First-principles data

Task: estimate the r²SCAN result for Mg₂Pt₄Cu₂B (I4/mmm, #139).
Answer: ⟨q_Bader⟩(Mg) 1.65 e, ⟨q_Bader⟩(Pt) -0.97 e, ⟨q_Bader⟩(Cu) 0.14 e and ⟨q_Bader⟩(B) 0.30 e